Calculated properties

Task: estimate the r2SCAN+rVV10 with HSE06 band edges result for a film of monoclinic MoO2(10-1) on orthorhombic AlGaN2(100) [wurtzite (11-20)] (remark: this method failed a lab check: a barrier's change between two metals on one substrate).
Answer: φBn 2.35 eV and φBp 2.04 eV